Computed values

According to r2SCAN meta-GGA, LaLiSi3 in I4mm has a conventional cell volume (Z = 2) of 187.9 Å³. According to HSE12s+SOC, In4NiPd in P4/mmm has a unit cell volume of 123.4 Å³, a number of atoms in the cell of 6 and a volume per atom of 20.57 Å³. According to DFT (PBEsol), AlO4W in P2_1/c has a cell volume V of 121.3 Å³ and a number of atoms in the cell of 12. According to SCAN+rVV10, ScGaN2 in Pmc21 has a conventional cell volume (8 atoms) of 102.0 Å³. At the DFT (PBEsol) level, O6Pb2RuSn in C2/m shows a cell volume V (20 atoms) of 257.9 Å³ and a volume per atom of 12.90 Å³. According to optB88-vdW, elpasolite-type F6GaK2Na has a unit-cell volume (Z = 4) of 566.9 Å³ and a volume per atom of 14.17 Å³. At the r2SCAN+rVV10 level, Cl8EuTl2 in P2/c shows a cell volume of 594.0 Å³, a number of atoms in the cell of 22 and a volume per atom of 27.00 Å³. According to PET-MAD-S 1.6 (machine-learned potential), IN3Rb2 in P4/mbm has a cell volume of 319.1 Å³ and a number of formula units Z of 2.